r2SCAN run on Y2Ni15Ga2 (R-3m) finished: mean atomic volume = 12.6 Å3/atom
r2SCAN run on TiPd2Pt5 (Pbam) finished: size of the Pd NMR quadrupolar coupling C_Q = 43.9 MHz, highest zero-field quadrupole resonance frequency of the Pd nuclei = 13.1 MHz
r²SCAN+rVV10 shifted to the HSE06 gap run on AgInGeS4 (I-4) finished: direct optical absorption onset E_onset at 1 μm⁻¹ = 2.85 eV, calculated E_onset − E_g = 0.09 eV, direct optical absorption onset E_onset at 10 μm⁻¹ = 3.55 eV, direct optical absorption coefficient α at λ = 589 nm = 0.00 per μm, limiting efficiency of a 0.5-micrometre-thick solar cell based on the direct absorption spectrum = 6.1 %
r²SCAN+U run on Ca8La8Mn7Fe8NbO48 (P1) finished: bulk modulus = 181 GPa
r2SCAN run on MgZr5Ru6 (Immm) finished: CIE L* = 75, colour parameter a* = 3, CIELAB b* = -1, metric chroma C*_ab = 3
r2SCAN run on V4Al3 (I4/mmm) finished: λ = 0.30, share of the total EPC constant due to the three lowest-frequency phonon branches = 20 %, critical temperature for superconductivity = 0.00 K, superconducting Tc from anisotropic theory = 0.00 K, renormalized Sommerfeld coefficient γ_0(1 + λ_ep) = 11 mJ/(K² mol of formula units), spin-summed density of states at the Fermi energy = 0.51 per eV per atom
r²SCAN+rVV10 run on cubic SrN2O6(100) on a tetragonal SnO(001) substrate finished: work of separation (WoS) = 0.17 J m⁻², minimum distance across the interface d_min = 3.31 angstrom, interface dipole (ID) = 0.44 eV
r²SCAN+rVV10 run on ZrTaS4 (C2/m) finished: energy cost of exfoliation per unit area (ΔE_exf) = 21.2 meV/Å^2, E_exf = 75 meV/atom, exfoliation energy for a more favorable stacking order = 21.4 meV/Å^2, density of states D(E_F) of the free-standing layer = 0.35 per eV per atom, work function of the layer = 5.31 eV
r2SCAN run on LaPd9Cu3 (C2/m) finished: CIE L* = 79, colour parameter a* = 2, CIELAB b* = 1, metric chroma C*_ab = 2
r2SCAN run on Ti8NiSn2 (Cm) finished: magnetic moment = 0.03 μ_B/atom
r²SCAN with HSE06's shift run on amorphous As0.33Se0.28S0.39 (remark: a learned potential made the glass; this method failed a lab check: Tauc gap, between like materials) finished: calculated optical band gap (Tauc) = 1.881 eV
r²SCAN+SOC run on FePd4Cu (Cmmm) finished: magnetocrystalline anisotropy energy per unit volume = 0.21 MJ/m³, MAE = 0.11 meV per magnetic atom, μ₀H_a = 0.82 T, κ (magnetic hardness) = 0.81, theoretical (BH)_max = 79 kJ/m³, spin magnetization = 0.63 T
r2SCAN run on NbFe4Au (F-43m) finished: magnetic moment = 1.43 μ_B/atom
PBE run on RbPSe6 (Pca21) finished: calculated energy gap = 1.87 eV
r²SCAN+rVV10 with HSE06 band edges run on KAgHfTe2Se (P21/m), substitutional Ni impurity at the Hf site (remark: further charges may be stable) finished: ε(-/2-) − E_v = 0.28 eV, E_c − ε(-/2-) = 0.34 eV
r²SCAN with HSE06 band edges run on Ruddlesden–Popper NaNdTiO4 (P4/nmm), substitutional Co impurity at the Ti site (remark: further charges may be stable; The perfect crystal gains by a distortion that a defect or a carrier set off in another calculation, so it is probably unstable at 0 K, and these numbers are for the undistorted form) finished: N_unpaired (q = +2) = 1, N_unpaired (q = +1) = 2, N_unpaired (q = -1) = 4, N_unpaired (q = -2) = 3
r²SCAN+rVV10 run on SnSb2Se5 (P1) finished: elastic tensor component C44 = 13.3 GPa, elastic tensor component C55 = 4.2 GPa, elastic tensor component C66 = 2.7 GPa, elastic tensor component C14 = -2.1 GPa, elastic tensor component C15 = 4.0 GPa, elastic tensor component C16 = -1.1 GPa
HISS run on NbW3 (P4/mmm) finished: N(E) within ~0.2 eV of E_F = 0.291 states/eV per atom, average Fermi velocity = 8.738 10⁵ m/s, shear modulus (VRH average) = 131.2 GPa, E_Hill = 343.9 GPa, C11 = 526.5 GPa, C12 = 193.2 GPa
r²SCAN+rVV10 with HSE06 band edges run on Fm-3m NdSb(100) on Pm-3m SrTiO3(100) (remark: this method failed a lab check: a barrier's change between two metals on one substrate; 4f levels left out) finished: electron Schottky barrier = 0.22 eV, hole Schottky barrier = 3.12 eV
HSE06+SOC run on GeP2S6 (R3), negative charge carriers (e⁻) finished: maximum PF/τ at 300 K = 15 ×10¹⁰ W/(m K² s), maximum PF/τ at 600 K = 27 ×10¹⁰ W/(m K² s), maximum PF/τ at 900 K = 32 ×10¹⁰ W/(m K² s)
r²SCAN+rVV10 run on CsNdHgTe3 (Cmcm) (remark: 4f levels left out) finished: energy above hull (E_hull) = 0.0 meV/atom, mass density = 6.28 g/cm3, formation energy per atom including spin-orbit coupling = -1.203 eV per atom
r²SCAN+rVV10 with HSE06 band edges run on Sr-terminated SrHfO3(010)–TiN(001) interface finished: electron Schottky barrier = 1.04 eV
TPSS run on CuAlOSe (P4/nmm), under an applied pressure of 1 GPa finished: N(E) within ~0.2 eV of E_F = 0.223 states/eV per atom
r2SCAN run on SrAl2Cm2O7 (I4/mmm) finished: conduction-band effective mass = 1.60 m_0